Compound & Space group & Case & experimental value & Functional & Remark & Bulk elastic modulus [GPa] \\
\hline
MgPt₅Al₂ & I4/mmm, tetragonal & - & - & EAM (force field) & doubtful: it relaxed to a cell whose proportions differ from the given one's by over 8% & 212 \\
Y2FeRh2Ir2B4 & Fmmm & - & - & DFT (r2SCAN) & - & 208 \\
TiHf₄AlC₂ & P-6m2, hexagonal & - & - & MACE-MPA-0 (machine-learned potential) & - & 143 \\
Yb2(C2O4)(HPO3)2·4H2O & P-1 & - & - & DFT (r2SCAN) & - & 51 \\
RuIrGe₂ & Pmc2₁, orthorhombic & - & - & DFT (r2SCAN) & - & 206 \\
Ba₃BiSb₂O₉ & P-3m1, trigonal & - & - & DFT (r2SCAN) & - & 130 \\
Sr2Fe2O5 & Ima2 & - & - & r²SCAN+U & - & 128 \\
HfAgAu₄ & C2/m, monoclinic & - & - & DFT (r2SCAN) & - & 140 \\
Ca₂Mn₂C₂N & C2/m, monoclinic & - & - & DFT (r2SCAN) & - & 106 \\
CO₂ (carbon dioxide) & P4₂/mnm, tetragonal & started as P42/mnm & CO2 (I, Pa-3): bulk modulus = 6 GPa (high-pressure phase, zero-pressure value) & DFT (LDA) & - & 15 \\
Ba₂YGaO₅ & P2₁/c, monoclinic & - & - & DFT (r2SCAN) & - & 81 \\
CaY₂InN & P4/mmm, tetragonal & - & - & DFT (r2SCAN) & - & 80 \\
La₄CN & P2/m, monoclinic & - & - & r²SCAN+rVV10 & - & 41 \\
SrAgBi & P6₃/mmc, hexagonal & - & - & DFT (r2SCAN) & - & 41 \\
Mn5Si3-type Y₅Si₃ & - & - & - & DFT (r2SCAN) & - & 75 \\
Sm₃GaO₆ & Cmc2₁, orthorhombic & - & - & DFT (r2SCAN) & - & 145 \\